Calculated properties

kesterite Cu2ZnSiS4 (I-4) (temperature: 300, bands: hse06, carriers: holes, doping: 19) was studied in r2SCAN's bands fitted to HSE06's (with spin-orbit coupling), where its band-gap energy of the bands employed, from HSE06 with spin-orbit coupling (SOC) equals 2.97 eV. TlScSe2 (R-3m, no. 166) (temperature: 600, bands: hse06, carriers: electrons, doping: 19) was studied in r2SCAN's bands fitted to HSE06's (with spin-orbit coupling), where its band-gap energy of the bands employed, from HSE06 with spin-orbit coupling (SOC) equals 0.88 eV. Within r2SCAN's bands fitted to HSE06's (with spin-orbit coupling), ZnBe4S5 (Imm2, no. 44) (temperature: 900, bands: hse06, carriers: holes, doping: 19) is found to have a band-gap energy of the bands employed, from HSE06 with spin-orbit coupling (SOC) of 3.83 eV.